Calculated properties

We ran DFT-r2SCAN on TiPd6Au2 (space group #12) and found that its lightness (L*) is 85, its colour parameter a* is -1, its CIE b* is 2 and its chroma (C*_ab) is 3.
When LaYCu2Ga2 (space group #164) is calculated with DFT-r2SCAN, the lightness (L*) is 74, the colour parameter a* is 1, the CIE b* is 6 and the chroma (C*_ab) is 6.
We ran DFT-r2SCAN on YAsSe (space group #62) and found that its lightness (L*) is 72, its colour parameter a* is -1, its CIE b* is 10 and its chroma (C*_ab) is 10.
We ran DFT-r2SCAN on Ba3Mg2Al7 (space group #166) and found that its lightness (L*) is 84, its colour parameter a* is -1, its CIE b* is 1 and its chroma (C*_ab) is 1.
We ran DFT-r2SCAN on Mg3RuRh2Sn3 (space group #189) and found that its lightness (L*) is 78, its colour parameter a* is -4, its CIE b* is 16 and its chroma (C*_ab) is 17.
We ran DFT-r2SCAN on Sr2MgRh4Sb3 (space group #115) and found that its lightness (L*) is 78, its colour parameter a* is -1, its CIE b* is 7 and its chroma (C*_ab) is 7.
We ran DFT-r2SCAN on Sr4PdAg3 (space group #25) and found that its lightness (L*) is 80, its colour parameter a* is 4, its CIE b* is 4 and its chroma (C*_ab) is 5.
When Ba2AgGeSi2 (space group #69) is calculated with DFT-r2SCAN, the lightness (L*) is 71, the colour parameter a* is -3, the CIE b* is 3 and the chroma (C*_ab) is 4.
When Ni5Zn2Ge (space group I4/mmm) is calculated with DFT-r2SCAN, the lightness (L*) is 81, the colour parameter a* is 1, the CIE b* is 9 and the chroma (C*_ab) is 10.
We ran DFT-r2SCAN on CeNi4Cd (space group #216) and found that its lightness (L*) is 83, its colour parameter a* is -3, its CIE b* is 9 and its chroma (C*_ab) is 10.
When NiSi4P4 (space group P1) is calculated with DFT-r2SCAN, the lightness (L*) is 72, the colour parameter a* is -1, the CIE b* is 0.00 and the chroma (C*_ab) is 1.
When Ag6ZnAl5 (space group C2/m) is calculated with DFT-r2SCAN, the lightness (L*) is 89, the colour parameter a* is 0.00, the CIE b* is 2 and the chroma (C*_ab) is 2.